DFT (r2SCAN) predicts that tetragonal Ca2Zn7Al in P-4m2, tetragonal has a volume of the unit cell of 186.3 Å³, a number of atoms in the cell of 10 and a volume per atom of 18.63 Å³.

DFT (r2SCAN) gives tetragonal Ti3VCo4 in P4/mmm, tetragonal a unit-cell volume (8 atoms) of 104.1 Å³.

r2SCAN+D3(BJ) predicts that hexagonal ReSTe in P-6m2, hexagonal has a conventional cell volume of 127.0 Å³ and a number of formula units Z of 2.

DFT (PBEsol) gives monoclinic Cu2PbO2 in C2/c, monoclinic a unit-cell volume (20 atoms) of 291.6 Å³.

r2SCAN+rVV10 predicts that triclinic Sn4Si2TeSeS6 in P1, triclinic has a volume of the conventional unit cell of 365.7 Å³ and a number of formula units Z of 1.

DFT (PBEsol) gives trigonal Ga4N3P in P3m1, trigonal a volume of the conventional unit cell (8 atoms) of 106.2 Å³.

DFT (r2SCAN) gives Rb3AcF6 in P21/c a cell volume V (Z = 2) of 460.6 Å³ and a volume per atom of 23.03 Å³.

DFT-LDA gives rhombohedral Mg5Se2Te3 in R3m, rhombohedral a cell volume V (hexagonal axes, 30 atoms) of 893.0 Å³.

MEAM (force field) gives tetragonal Pd2Ni in I4/mmm, tetragonal a unit cell volume (Z = 2) of 81.88 Å³.

MACE-MPA-0 (machine-learned potential) gives Ni in Fm-3m a cell volume V of 43.66 Å³ and a number of atoms in the cell of 4.

DFT (PBE) gives hexagonal TiMn6Ge6 in P6/mmm, hexagonal a unit cell volume (Z = 1) of 181.7 Å³.

DFT (PBE) predicts that rhombohedral silver aluminium telluride (AgAlTe2) in R3m, rhombohedral has a unit-cell volume (hexagonal axes) of 385.0 Å³ and a number of formula units Z of 3.